Calculated properties

## niobium molybdenum nitride (Nb2MoN3) [P-6m2]
LDA results
average DOS within approximately ±0.2 eV of the Fermi level: 0.363 states/eV per atom

## scandium trialuminide [Pm-3m], lattice fixed to that of ScPt3
LDA results
average DOS within approximately ±0.2 eV of the Fermi level: 0.269 states/eV per atom
mean Fermi velocity ⟨v_F⟩: 8.424 10⁵ m/s

## hcp zinc metal [P63/mmc]
PBEsol results
average DOS within approximately ±0.2 eV of the Fermi level: 0.186 states/eV per atom
directionally averaged bare plasma frequency: 9.055 eV
intraband plasma energy for polarisation parallel to the basal plane: 8.506 eV
ω_p ∥ c: 10.06 eV
directionally averaged resistivity–mean free path product: 9.537 10⁻¹⁶ Ω m²
product of resistivity and electron mean free path in the ab plane: 10.32 10⁻¹⁶ Ω m²
measured: plasma energy 10.01 eV, plasma energy 10 eV

## intermetallic WTi [Imma]
PBE results
average DOS within approximately ±0.2 eV of the Fermi level: 1.181 states/eV per atom
mean Fermi velocity ⟨v_F⟩: 3.388 10⁵ m/s
directionally averaged bare plasma frequency: 5.197 eV
directionally averaged resistivity–mean free path product: 7.612 10⁻¹⁶ Ω m²

## hcp elemental cadmium [P63/mmc]
PBE results
average DOS within approximately ±0.2 eV of the Fermi level: 0.281 states/eV per atom
mean Fermi velocity ⟨v_F⟩: 12.36 10⁵ m/s

## titanium diantimonide [I4/mcm], +0.5% (001) biaxial strain
PBEsol results
remark: doubtful
average DOS within approximately ±0.2 eV of the Fermi level: 0.278 states/eV per atom

## AlIn2N2P [I-4m2]
rSCAN results
remark: doubtful
average DOS within approximately ±0.2 eV of the Fermi level: 0.022 states/eV per atom

## intermetallic Cu3Pt [Fm-3m]
LDA results
average DOS within approximately ±0.2 eV of the Fermi level: 0.320 states/eV per atom
mean Fermi velocity ⟨v_F⟩: 7.497 10⁵ m/s

## fcc copper, -1.6% (001) biaxial strain
vdW-DF-cx results
average DOS within approximately ±0.2 eV of the Fermi level: 0.285 states/eV per atom
mean Fermi velocity ⟨v_F⟩: 11.36 10⁵ m/s
directionally averaged bare plasma frequency: 9.300 eV
intraband plasma energy for polarisation parallel to the basal plane: 9.284 eV
ω_p ∥ c: 9.333 eV
directionally averaged resistivity–mean free path product: 6.494 10⁻¹⁶ Ω m²
measured: unstrained Cu (Fm-3m): plasma energy 9.3 eV (bulk, Drude parameter), plasma energy 9.3 eV (optical constants), plasma energy 9.04 eV (unscreened Drude value)

## rubidium lithium calcium selenide (RbLi2CaSe4) [I4mm]
LDA results
remark: doubtful
average DOS within approximately ±0.2 eV of the Fermi level: 0.200 states/eV per atom

## Au2AlSn [P-6m2]
SCAN results
average DOS within approximately ±0.2 eV of the Fermi level: 0.265 states/eV per atom
mean Fermi velocity ⟨v_F⟩: 11.42 10⁵ m/s

## VNbN2 [P-6m2], on the lattice of HfNbN2
PBE results
average DOS within approximately ±0.2 eV of the Fermi level: 0.413 states/eV per atom
mean Fermi velocity ⟨v_F⟩: 2.778 10⁵ m/s